Calculated properties

Q: What does r2SCAN+rVV10 give for Cd2GeTe4 (I-4, #82)?
A: The unit cell volume is 459.5 Å³ and the number of formula units Z is 2.

Task: estimate the DFT-PBE result for cubic SnK2Br6.
Answer: unit cell volume 1279 Å³ and number of atoms in the cell 36

Q: What does DFT-r2SCAN give for LiLaAlSbO6 (P312)?
A: The unit cell volume (Z = 1) is 117.4 Å³.

Task: estimate the DFT-r2SCAN result for NiSc3B7 (Cmcm, #63).
Answer: unit cell volume 430.3 Å³ and number of atoms in the cell 44

Q: What does DFT-HSE06 give for AlCsO2 (Fd-3m, #227)?
A: The unit cell volume is 536.6 Å³, the number of formula units Z is 8 and the volume per atom is 16.77 Å³.

Task: estimate the DFT-r2SCAN result for La2Pt9In (Cmmm).
Answer: unit cell volume 458.9 Å³ and number of atoms in the cell 24

Task: estimate the DFT-PBEsol result for TcK2FCl5 (I4mm, #107).
Answer: unit cell volume 430.8 Å³ and number of atoms in the cell 18

Task: estimate the rev-vdW-DF2 result for TaS2 (R-3m).
Answer: unit cell volume (hexagonal axes) 176.5 Å³, number of atoms in the cell 9 and volume per atom 19.61 Å³